DFT results

TmFeO3 in Pnma, (100) surface, ending in 2 O over Tm / r²SCAN+U / γ_surf 1.46 J m⁻²
Ti5S2 in C2/c, No. 15 / DFT-r2SCAN / average interband contribution to Im(ε) in the 800–2500 nm range 43
TaSbO5 in C2/c, No. 15 / DFT-r2SCAN / electron density-of-states effective mass 1.1 m₀ / effective density of states in the conduction band at 300 K 3e+19 per cm³ / energy separation to the next conduction band 0.61 eV / mh 1.9 m₀ / valence-band density-of-states effective mass 2.0 m₀ / effective valence band density of states (300 K) 7.3e+19 per cm³
YZnAl in C2/m / DFT-r2SCAN / volume magnetization μ0M 0.056 T / DOS spin polarization at EF 21 %
Ba2CuZnFe2F14 in C2/c, No. 15 / r²SCAN+U / valence-band separation Ev1 − Ev2 within the VBM spin channel 0.00 eV / magnitude of the VBM offset between spin channels 0.83 eV
La3Pt2Cu2Si4 in Immm, No. 71 / DFT-r2SCAN / calculated Eg 0.00 eV
Ti5CoAs2 in I4/mcm, No. 140 / DFT-r2SCAN / N(EF) 0.90 per eV per atom
carbon in Fd-3m, No. 227, point defect Au(C) / DFT-HSE06 / (-1/-2) double acceptor level below the conduction band 0.66 eV
Ca2Tm2Cu5O10 in P21/c / r²SCAN+U / bulk elastic modulus 140 GPa
Ba2Cu6P5 in I4/mmm, No. 139 / DFT-r2SCAN / number of electrons in occupied 5p states per Ba atom 6.0 / Ba 5p-band center vs. EF (occupied states) -13.47 eV / number of electrons in occupied 3d states per Cu atom 9.7 / Cu 3d-band center vs. EF (occupied states) -3.38 eV / number of electrons in occupied 3p states per P atom 4.3 / P 3p-band center vs. EF (occupied states) -3.32 eV
AcCrOTe2 in C2/m, No. 12 / DFT-r2SCAN / D(EF) with spin-orbit interaction 0.14 per eV per atom
HfMoS3Te in P3m1, No. 156, using the TiMoS3Te cell parameters / r²SCAN+rVV10 / lowest zone-center optical phonon frequency (negative if imaginary) 26.99 cm-1